Q: What does r2SCAN+rVV10 give for RhTl in Pm-3m?
A: The magnetic moment is 0.00 μB per formula unit.

Task: estimate the DFT (LDA) result for PdNa2Sb2 in Cmcm.
Answer: total spin moment 0.00 μB per formula unit